First-principles data

Hf2CuGaSb2 (P-4m2) / r2SCAN+rVV10 / unit cell volume (6 atoms): 122.9 Å³ / volume per atom: 20.49 Å³
Ir2NbTi3 (#65) / r2SCAN / unit cell volume: 184.3 Å³ / number of atoms in the cell: 12 / volume per atom: 15.36 Å³